First-principles data

According to r²SCAN+rVV10 and r²SCAN, AgGaTeS in I212121 has a strongest IR peak position of 325 cm^-1, an I$_{IR}$ of the strongest band of 237 km/mol, a total infrared absorption intensity of 940 km/mol and a max. polar LO freq. of 350 cm^-1.

According to r²SCAN+U and HSE06, Sr2AlWO6 in I4/mmm has a strongest IR peak position of 284 cm^-1, an I$_{IR}$ of the strongest band of 1780 km/mol, a total infrared absorption intensity of 10515 km/mol and a max. polar LO freq. of 831 cm^-1.

At the r2SCAN meta-GGA level, orthorhombic NaP$_{5}$ in Pnma shows a strongest IR peak position of 440 cm^-1, an I$_{IR}$ of the strongest band of 86.3 km/mol, a total infrared absorption intensity of 495 km/mol and a max. polar LO freq. of 489 cm^-1.

According to r2SCAN meta-GGA, orthorhombic Li$_{3}$Sr$_{2}$NbN$_{4}$ in Pnnm has a strongest IR peak position of 604 cm^-1, an I$_{IR}$ of the strongest band of 1688 km/mol, a total infrared absorption intensity of 8667 km/mol and a max. polar LO freq. of 801 cm^-1.

At the r²SCAN+rVV10 and r²SCAN level, tetragonal Ag$_{2}$CdGeTe$_{4}$ in I-4 shows a strongest IR peak position of 213 cm^-1, an I$_{IR}$ of the strongest band of 275 km/mol, a total infrared absorption intensity of 770 km/mol and a max. polar LO freq. of 221 cm^-1.

According to r²SCAN and HSE06, tetragonal LaCu$_{2}$O$_{4}$ in I4$_{1}$/a has a strongest IR peak position of 475 cm^-1, an I$_{IR}$ of the strongest band of 1131 km/mol, a total infrared absorption intensity of 3529 km/mol and a max. polar LO freq. of 626 cm^-1.

According to r2SCAN meta-GGA, cubic Mg$_{4}$B$_{6}$O$_{12}$Se in I-43m has a strongest IR peak position of 870 cm^-1, an I$_{IR}$ of the strongest band of 13427 km/mol, a total infrared absorption intensity of 21048 km/mol and a max. polar LO freq. of 1145 cm^-1.

According to r²SCAN+rVV10 and r²SCAN, rhombohedral magnesium triflate in R-3 has a strongest IR peak position of 1248 cm^-1, an I$_{IR}$ of the strongest band of 3147 km/mol, a total infrared absorption intensity of 6776 km/mol and a max. polar LO freq. of 1330 cm^-1.

According to r2SCAN meta-GGA, Ge3N4 in P31c has a strongest IR peak position of 725 cm^-1, an I$_{IR}$ of the strongest band of 2953 km/mol, a total infrared absorption intensity of 7161 km/mol and a max. polar LO freq. of 909 cm^-1.

According to r2SCAN meta-GGA, orthorhombic KBi$_{2}$CuS$_{4}$ in Cmc2$_{1}$ has a strongest IR peak position of 44 cm^-1, an I$_{IR}$ of the strongest band of 1069 km/mol, a total infrared absorption intensity of 5487 km/mol and a max. polar LO freq. of 279 cm^-1.

According to r2SCAN meta-GGA, tetragonal Sm$_{2}$Ti$_{2}$O$_{5}$S$_{2}$ in I4/mmm has a strongest IR peak position of 215 cm^-1, an I$_{IR}$ of the strongest band of 6797 km/mol, a total infrared absorption intensity of 20216 km/mol and a max. polar LO freq. of 1026 cm^-1.

According to r²SCAN+U and HSE06, monoclinic SrMnHfN$_{3}$ in P2$_{1}$/m has a strongest IR peak position of 266 cm^-1, an I$_{IR}$ of the strongest band of 1541 km/mol, a total infrared absorption intensity of 7875 km/mol and a max. polar LO freq. of 773 cm^-1.